Simulation summary

Formula	Space group	Method	Result
B6N5As	P-62m	LDA	cell volume V (12 atoms) 120.3 Å³
Ba2LaIrO6	R-3	SCAN	unit cell volume (hexagonal axes, 30 atoms) 469.6 Å³
half-Heusler YNiBi	-	MS2	volume of the unit cell (12 atoms) 263.0 Å³
cesium thallium bromide Cs3TlBr4	Pmmm	r²SCAN+rVV10	unit cell volume 293.3 Å³; number of formula units Z 1
ordered Sn0.75Si0.25	Imm2	GFN1-xTB (tight binding)	cell volume 490.8 Å³; number of atoms in the cell 16; volume per atom 30.67 Å³
Ge3N4	P31c	PBE	unit cell volume (Z = 4) 357.8 Å³
Hf3GeO8	P-43m	r²SCAN-L	unit cell volume 127.2 Å³; number of formula units Z 1
tantalum niobium oxide Ta9NbO25	I-4	r2SCAN	conventional cell volume 958.3 Å³; number of formula units Z 2; volume per atom 13.69 Å³
Cu2B2SSe3	P1	PET-OMat-S+D3(BJ) (machine-learned potential)	volume of the conventional unit cell (16 atoms) 253.2 Å³
MgO (magnesia)	P42/mnm	LDA	unit cell volume (Z = 4) 96.20 Å³
Cs2FeO3	C2/c	r²SCAN+U	cell volume V (24 atoms) 465.4 Å³
RhBF6	P-1	r2SCAN	volume of the unit cell 1039 Å³; number of formula units Z 10
strontium copper silicide SrCu4Si	P-6m2	r2SCAN	cell volume V (Z = 1) 95.64 Å³
face-centered cubic iridium	-	PBE	unit cell volume 58.11 Å³; number of atoms in the cell 4
calcium zinc oxide Ca5ZnO6	P-3m1	LDA	cell volume V 149.0 Å³; number of atoms in the cell 12
InS (indium(II) sulfide)	I4/mcm	PBEsol	cell volume V 386.8 Å³; number of atoms in the cell 16